compound  space group  case  theory  remark  result  experiment
Ni2Pd3Cu  P4/mmm  -  r2SCAN  -  reflectance (450 nm) 61 %; reflectance (550 nm) 66 %; reflectance (633 nm) 70 %; reflectance (650 nm) 70 %  -
TaCo3  I4/mmm  -  r2SCAN  -  mean Bader charge (Ta) 1.22 e; mean Bader charge (Co) -0.41 e  -
ordered Mg0.5Hg0.5Se  Cm  p-type carriers  r2SCAN + spin-orbit coupling  The undoped crystal's own electrons and holes change the coefficient by 10 μV/K or more up to 10¹⁸ per cm³ at 900 K, and the second set's often at heavier doping and lower temperature too. Those values hang on the gap, and on giving electrons and holes the same relaxation time. r2SCAN usually makes a gap too narrow. HSE06 gives these bands a gap of 1.43 eV  highest power factor over relaxation time (with a coefficient of at least 100 microvolt per K, 300 K) 7.3 ×10¹⁰ W/(m K² s)  -
Ba2ScTiS6  R-3m  -  r2SCAN  -  electrons per atom (filled shells, Ba 5p) 6.0; band centre from the Fermi level (filled shells, Ba 5p) -12.46 eV; electrons per atom (filled shells, Sc 3d) 1.8; electrons per atom (filled shells, Ti 3d) 2.6; electrons per atom (filled shells, S 3p) 4.9; band centre from the Fermi level (filled shells, S 3p) -2.03 eV  -
AgHg2GaS4  I-42m  -  r2SCAN  -  lowest optical phonon at the zone centre (negative if imaginary) 24.14 cm⁻¹  -
CuF2  Pbcn  -  r2SCAN  -  electron mass (along b) 1.9 m_e; electron mass (along a) 20 m_e; electron mass (along c) 26 m_e  -
MgV3O8  C2/m  -  PBEsol+DMFT  -  largest lasting moment of a d shell in the paramagnet 0.961 μB; largest instantaneous moment of a d shell 1.536 μB  -
ZnIn2SiP4  I-42m  -  r2SCAN  -  energy of formation -0.36 eV per atom  -
BaLa2F8  C2/m  -  r2SCAN shifted to the HSE06 gap  -  refractive index at long wavelengths 1.55; electronic permittivity 2.40; refractive index at 589 nm 1.56; birefringence at long wavelengths 0.016; birefringence at 589 nm 0.017; Abbe number 87  -
Zn5In  Cmmm  -  r2SCAN  -  plasma frequency 11.57 eV; rms Fermi velocity 16.9 ×10⁵ m/s; resistivity times mean free path 6.35 ×10⁻¹⁶ Ω m²; lowest plasma frequency 11.29 eV; highest plasma frequency 11.72 eV; resistivity times mean free path along best axis 6.19 ×10⁻¹⁶ Ω m²  -
SrVNiAs2  I-4m2  -  MACE-MPA-0 (machine-learned potential)  -  energy of formation -0.70 eV per atom  -
SrTiO3  P21/m  (010) surface, 5.8 Å film  HSE06  -  mean distance to the nearest neighbour 1.918 Å; distance between the film's outermost nuclei 4.202 Å; shortest distance between two atoms 1.710 Å  -
Hf5N2(100) surface  C2/c  -  r2SCAN  -  surface energy 2.31 J/m²  -
YAu4Bi  P6/mmm  -  r2SCAN  -  volume 21.5 Å³ per atom  -
InPbSb  Cm  -  r2SCAN  -  computed band gap 0.00 eV  -
Ba4Sn3VO12  I4/mmm  -  r2SCAN+U  -  magnetisation 0.043 T  -
SrC2  C2/m  -  PBEsol  -  energy of formation 0.05 eV per atom  SrC2 (tetragonal, I4/mmm): formation enthalpy = -84.5 kJ/mol (298 K)
C9H18CoN3OS2  P-1  -  HSE06  -  computed band gap 2.61 eV  -
Cu2MgO4  I41/a  vacancy on the copper sublattice, in equilibrium with the host's decomposition products  r2SCAN with HSE06 band edges  further charges may be stable  formation energy with Fermi level at valence band top (charge -3) 9.69 eV  -
Sr3US6  R-3c  -  r2SCAN + spin-orbit coupling  -  r2SCAN gap with the coupling 0.89 eV  -
C11H18N2O3S2  P-1  -  r2SCAN+rVV10  -  mean electron mass 2.60 electron masses  -
argyrodite Li6PO5Br  -  -  rSCAN  -  computed band gap 6.13 eV  -
La2Zn2O5  Pnma  hydrogen in an interstitial position  r2SCAN with HSE06 band edges  -  transition level above valence band (+1/-1) 1.86 eV; transition level below conduction band (+1/-1) 1.53 eV  -
4H-SiC  P63mc  beryllium atom occupying a silicon lattice site adjacent to a boron atom occupying a carbon lattice site  HSE06  B_C–Be_Si(+3) can rearrange into a lower defect; B_C–Be_Si can rearrange into a lower defect  binding energy (positive if they attract) (B_C(+1) + Be_Si(0) + 2 h⁺ → B_C–Be_Si(+3)) 3.37 eV  -